Simulation summary

## monoclinic BaNb₃O₇N (#8)
r2SCAN results
density-of-states mass of conduction electrons: 2.2 m_e
effective density of states at the conduction band edge at room temperature: 8.1e+19 per cm³
ΔE to next CB: 0.31 eV
hole effective mass: 5.6 m_e
m*_DOS,h: 8.0 m_e
300 K effective density of valence-band states NV: 5.7e+20 per cm³